Calculated properties

HSE06 gives LiMnSb (No. 129) (remark: not the ground state; doubtful) a unit cell volume (Z = 2) of 142.8 Å³ and a volume per atom of 23.80 Å³.
r2SCAN predicts that Pt3Ru5 (No. 187) has a unit cell volume (8 atoms) of 114.1 Å³.
PBE gives AuSc4Te2 (No. 140) a cell volume (28 atoms) of 684.9 Å³.
r2SCAN+rVV10 gives AsIn3Se3 (No. 8) a unit cell volume of 408.5 Å³, a number of formula units Z of 2 and a volume per atom of 29.18 Å³.
r2SCAN predicts that AuLuSn (No. 216) has a unit cell volume (12 atoms) of 289.0 Å³ and a volume per atom of 24.08 Å³.
r2SCAN+rVV10 gives C10H20N6NiO8S2 (No. 2) a unit cell volume (47 atoms) of 415.0 Å³.
r2SCAN gives Bi2O15Zr6 (No. 7) a volume of the conventional unit cell of 587.0 Å³ and a number of formula units Z of 2.
r2SCAN+D4 predicts that kyawthuite (BiO4Sb) has a cell volume V (24 atoms) of 310.8 Å³.
r2SCAN gives Al2F3H3 (No. 155) a volume of the unit cell (hexagonal axes, Z = 3) of 233.8 Å³.
GAM predicts that AgAu2Zn (No. 123) has a unit cell volume (4 atoms) of 71.56 Å³.
r2SCAN gives L12 Ir3Ta a cell volume of 59.24 Å³ and a number of atoms in the cell of 4.
PBEsol gives Sn2Zn3Te5 (I-4m2) a volume of the conventional unit cell of 671.7 Å³ and a number of atoms in the cell of 20.
vdW-DF3-opt2 gives HoNiSb (No. 216) a unit cell volume of 247.6 Å³ and a number of atoms in the cell of 12.
r2SCAN+SOC predicts that CCuHf2 (No. 194) has a cell volume V (Z = 2) of 122.3 Å³.
HSE06+D3 predicts that C16H48Ge4Al2P2 (No. 2) has a unit cell volume (72 atoms) of 728.0 Å³.
PET-OMat-S (machine-learned potential) gives Mg2S6SnZr (No. 146) a cell volume (hexagonal axes) of 647.6 Å³ and a number of formula units Z of 3.